Simulation summary

CoNiAl12 in P-1, #2 / r²SCAN / mean nearest-neighbour (NN) distance of cobalt for a coordination number of 10: 2.507 Å